DFT results

DFT-PBEsol gives Pb₂ZrSnO₆ (space group R3, no. 146) a cell volume V (hexagonal axes) of 416.8 Å³ and a number of atoms in the cell of 30.

DFT-PBEsol predicts that ordered WGe₀.₈Si₁.₂ (space group Cm, no. 8) has a cell volume (30 atoms) of 419.1 Å³ and a volume per atom of 13.97 Å³.